First-principles data

| Formula | Space group | Theory | Remark | Result |
|---|---|---|---|---|
| monoclinic F5 Na1 Np1 | C2/c, no. 15 | r²SCAN | - | volume of the conventional unit cell (28 atoms) 506.8 Å³ |
| monoclinic As2 Sb1 Zn1 | Cm, no. 8 | PET-OMAD-S (machine-learned potential) | - | volume of the conventional unit cell 173.1 Å³; number of atoms in the cell 8 |
| monoclinic Ag5 Al2 | C2/c, no. 15 | r²SCAN | - | volume of the conventional unit cell 464.8 Å³; number of formula units Z 4 |
| monoclinic Ba6 S1 Se4 | C2/m, no. 12 | r²SCAN | - | volume of the conventional unit cell (Z = 2) 862.6 Å³ |
| orthorhombic Co2 Fe3 Pt1 | Cmmm, no. 65 | MACE-MPA-0 (machine-learned potential) | doubtful: it relaxed to a cell whose proportions differ from the given one's by over 8% | volume of the conventional unit cell 150.1 Å³; number of atoms in the cell 12 |
| monoclinic Pb2 Se1 Sn2 Te3 | C2/m, no. 12 | PET-OMat-S (machine-learned potential) | - | volume of the conventional unit cell (16 atoms) 525.2 Å³; volume per atom 32.83 Å³ |
| orthorhombic Al1 Ga1 Y1 Zn2 | F222, no. 22 | HSE12 | - | volume of the conventional unit cell (20 atoms) 365.9 Å³ |
| rhombohedral Cu1 In4 Ni2 | R-3m, no. 166 | GGA-PBEsol | - | volume of the conventional unit cell (hexagonal axes) 386.8 Å³; number of atoms in the cell 21 |
| PdSn2 | I41/acd | optB88-vdW | - | volume of the conventional unit cell 1083 Å³; number of formula units Z 16 |
| tetragonal In1 O4 V1 | I4_1/a, no. 88 | HSE | - | volume of the conventional unit cell (Z = 4) 263.3 Å³ |
| rocksalt KCl | - | PET-OMAD-S (machine-learned potential) | - | volume of the conventional unit cell (8 atoms) 243.2 Å³; volume per atom 30.40 Å³ |
| monoclinic Hf1 S2 Se4 Sn1 Zr1 | Cm, no. 8 | rev-vdW-DF2 | - | volume of the conventional unit cell (36 atoms) 878.5 Å³; volume per atom 24.40 Å³ |
| orthorhombic Au1 Na1 Pb1 | Imm2, no. 44 | r²SCAN | - | volume of the conventional unit cell 307.1 Å³; number of atoms in the cell 12; volume per atom 25.59 Å³ |
| hexagonal Au1 Si2 Y2 Zn1 | P-6m2, no. 187 | HSE | - | volume of the conventional unit cell (Z = 1) 121.5 Å³ |
| orthorhombic Ba3 Pt1 Sr2 | Immm, no. 71 | SevenNet-l3i5 (machine-learned potential) | - | volume of the conventional unit cell 655.5 Å³; number of atoms in the cell 12; volume per atom 54.62 Å³ |
| Mg2Zn2SSe3 | Pm | r²SCAN | - | volume of the conventional unit cell 188.7 Å³; number of formula units Z 1; volume per atom 23.59 Å³ |
| LuB3O6 | Ibam | r²SCAN+rVV10 | - | volume of the conventional unit cell 376.4 Å³; number of formula units Z 4; volume per atom 9.410 Å³ |
| Sr2AuN | Cmcm | r²SCAN | - | volume of the conventional unit cell (Z = 4) 375.8 Å³ |
| double perovskite Cs2TlAgBr6 | - | r²SCAN+rVV10 | - | volume of the conventional unit cell (Z = 4) 1348 Å³; volume per atom 33.69 Å³ |
| Sr6(O2)7 | P21/m | r²SCAN | - | volume of the conventional unit cell 556.8 Å³; number of atoms in the cell 40 |
| trigonal C1 F2 Y2 | P-3m1, no. 164 | r²SCAN | - | volume of the conventional unit cell 73.50 Å³; number of atoms in the cell 5; volume per atom 14.70 Å³ |
| ThPaSbTe | P4/nmm | r²SCAN | - | volume of the conventional unit cell (8 atoms) 223.8 Å³ |
| orthorhombic Mg3 O4 Rb2 | Ibam, no. 72 | r²SCAN | - | volume of the conventional unit cell (36 atoms) 583.9 Å³ |
| monoclinic Hf1 O6 S2 Ti1 Zr2 | C2, no. 5 | rMS-RPBEl | - | volume of the conventional unit cell (24 atoms) 409.7 Å³ |